First-principles data

We ran r²SCAN on Al$_2$PdRh (space group P4/mmm, no. 123) and found that its electric field gradient (EFG) V$_{zz}$ at rhodium nuclei is -1.86 ×10²¹ V/m², its η$_Q$(Rh) is 0.00, its electric field gradient (EFG) V$_{zz}$ at palladium nuclei is 2.06 ×10²¹ V/m², its η$_Q$(Pd) is 0.00, its modulus of the palladium nuclear quadrupole coupling e²Qq/h is 32.9 MHz and its position of the highest-frequency peak in the palladium NQR spectrum is 9.86 MHz. We ran r²SCAN on Li2SrCu2As2 (space group R-3m) and found that its electric field gradient (EFG) V$_{zz}$ at lithium nuclei is 0.00 ×10²¹ V/m², its electric field gradient (EFG) V$_{zz}$ at strontium nuclei is -1.75 ×10²¹ V/m², its η$_Q$(Sr) is 0.00, its modulus of the strontium nuclear quadrupole coupling e²Qq/h is 12.9 MHz, its position of the highest-frequency peak in the strontium NQR spectrum is 2.15 MHz and its electric field gradient (EFG) V$_{zz}$ at copper nuclei is 8.91 ×10²¹ V/m². When NiSnBr6 (space group P-31c) is calculated with r2SCAN+U+rVV10, the electric field gradient (EFG) V$_{zz}$ at bromine nuclei is 31.5 ×10²¹ V/m², the η$_Q$(Br) is 0.96, the modulus of the bromine nuclear quadrupole coupling e²Qq/h is 235 MHz and the position of the highest-frequency peak in the bromine NQR spectrum is 134 MHz. When NiLiGeO$_4$ (space group Imma, no. 74) is calculated with r2SCAN+U, the electric field gradient (EFG) V$_{zz}$ at lithium nuclei is 0.067 ×10²¹ V/m², the η$_Q$(Li) is 0.12, the modulus of the lithium nuclear quadrupole coupling e²Qq/h is 0.065 MHz, the position of the highest-frequency peak in the lithium NQR spectrum is 0.033 MHz, the electric field gradient (EFG) V$_{zz}$ at nickel nuclei is -5.54 ×10²¹ V/m² and the η$_Q$(Ni) is 0.23. When SrSbO2I (space group Cmcm) is calculated with r²SCAN, the electric field gradient (EFG) V$_{zz}$ at strontium nuclei is 2.51 ×10²¹ V/m², the η$_Q$(Sr) is 0.60, the modulus of the strontium nuclear quadrupole coupling e²Qq/h is 18.5 MHz, the position of the highest-frequency peak in the strontium NQR spectrum is 3.00 MHz, the electric field gradient (EFG) V$_{zz}$ at antimony nuclei is -25.7 ×10²¹ V/m² and the η$_Q$(Sb) is 0.25. When MoRa$_2$O$_3$F$_4$ (space group Cc, no. 9) is calculated with r²SCAN, the electric field gradient (EFG) V$_{zz}$ at molybdenum nuclei is 5.74 ×10²¹ V/m², the η$_Q$(Mo) is 0.16, the modulus of the molybdenum nuclear quadrupole coupling e²Qq/h is 3.06 MHz and the position of the highest-frequency peak in the molybdenum NQR spectrum is 0.912 MHz. When RhMn$_3$Hf$_4$ (space group P2/m, no. 10) is calculated with r²SCAN, the electric field gradient (EFG) V$_{zz}$ at rhodium nuclei is -1.66 ×10²¹ V/m² and the η$_Q$(Rh) is 0.01. When Be2GeSiN4 (space group I-4) is calculated with r²SCAN, the electric field gradient (EFG) V$_{zz}$ at germanium nuclei is -1.23 ×10²¹ V/m², the η$_Q$(Ge) is 0.00, the modulus of the germanium nuclear quadrupole coupling e²Qq/h is 5.82 MHz, the position of the highest-frequency peak in the germanium NQR spectrum is 0.969 MHz, the electric field gradient (EFG) V$_{zz}$ at silicon nuclei is -0.016 ×10²¹ V/m² and the η$_Q$(Si) is 0.00.